Simulation summary

crystal & symmetry & theory & remark & result \\
\hline
VFe$_2$Pt$_3$ & P4/mmm & r²SCAN & - & total spin moment 0.00 μB/formula unit \\
LaCdGa & P6$_3$mc & GGA-PBEsol & - & total magnetic moment 0.00 μB/formula unit \\
silver cobalt oxide & P4/mmm & BLYP & not the ground state & total magnetic moment 3.15 μB/formula unit \\
MgCr2O4 & Fd-3m & HSE06+D3 & in its own antiferromagnetic order & total spin moment 0.00 μB per formula unit \\
lead iron tantalate & P4/mmm & TPSS & not the ground state & net moment per formula unit 4.33 μB \\
CeHO & P4/nmm & r²SCAN & - & net magnetic moment 1.00 μB per formula unit \\
Dy$_3$Ni$_3$Cu & Cmcm & r²SCAN & 4f moments left out & total magnetization 0.00 μB per formula unit \\
Ti$_2$Cu & Fd$\bar{3}$m & r²SCAN & another spin order may be lower & magnetic moment per formula unit 1.51 μB \\